Formula & Symmetry & System & Method & Result \\
\hline
AlGaIn4N3As3 & Cm & at 5 GPa & optB88-vdW & density of states within about 0.4 eV of the Fermi energy 0.162 states/eV per atom \\
RbBiF6 & P42/mcm & - & r2SCAN & density-of-states mass of conduction electrons 1.5 mₑ; conduction-band effective DOS at 300 K 4.5e+19 per cm³; splitting between the lowest and second-lowest conduction bands 0.18 eV; hole effective mass 19 mₑ; hole density-of-states effective mass 20 mₑ; effective valence band density of states (300 K) 2.2e+21 per cm³ \\
Y2AuSn & Amm2 & - & r2SCAN & interband ε2 at 3 eV 8.3; interband ε2 at 5 eV 11 \\
V2NbBi2Cs3O12 (110) surface & C2/c & - & r2SCAN & E_surf 0.34 J/m² \\